DFT results

Task: estimate the r2SCAN meta-GGA result for pyrite-type RuS2 (Pa-3).
Answer: ⟨ħω_LO⟩ 49 meV

Q: What does r²SCAN+rVV10 and r²SCAN give for Zn2In2S5 (R3m)?
A: The ⟨ħω_LO⟩ is 34 meV.